Calculated properties

GeSiZr<sub>4</sub> in P4/nbm, no. 125, periodic 1/1 multilayer by DFT-r2SCAN -> calculated density 6.532 g/cc, mean distance to the closest neighbouring atom 2.780 angstrom, unit-cell parameter a 6.655 angstrom, lattice parameter c 5.346 angstrom, mean Si–neighbor distance (10 nearest neighbors) 2.801 angstrom, mean Ge–neighbor distance (10 nearest neighbors) 2.820 angstrom
CsAu3Pb4 in P4/mmm by DFT-r2SCAN -> calculated density 10.91 g/cc, E<sub>compound</sub> − E<sub>competing</sub> phases 40 meV atom⁻¹, cohesive energy per atom 2.95 eV/atom, density of states at the Fermi level 0.37 per eV per atom